First-principles data

1. Ni₂LaGe₂ in I4/mmm: r²SCAN total magnetic moment 0.00 μB/formula unit
2. AgMnGe2O6 in P2: PBE+U total magnetic moment 0.00 μB per formula unit
3. Co₂Rh₃ in R3̄m: optPBE-vdW (remark: other calculations of this phase find no net moment) M_tot per f.u. 3.69 Bohr magnetons
4. NbMnCaN₃ in Cc: r²SCAN total magnetic moment 0.00 μB/formula unit
5. WVO₅ in P4/n: rVV10 (remark: other calculations of this phase find no net moment) net moment per formula unit 1.00 μB
6. Ni₈Fe₂Nb in C2/m: r²SCAN total magnetic moment 9.51 μB per formula unit
7. Tl7O2F3 in Cm: r²SCAN+rVV10 net moment 0.00 μB/formula unit
8. ZnGd₂O₄ in C2/m: r²SCAN total magnetic moment 0.00 μB per formula unit